DFT results

formula & space group & functional & shortest center-to-vertex distance in the O coordination polyhedron [angstrom] & maximum first-shell O–neighbour separation r$_{max}$ [angstrom] \\
\hline
GeSe$_2$O$_6$ & P2$_1$/c & r2SCAN & 1.710 & 1.899 \\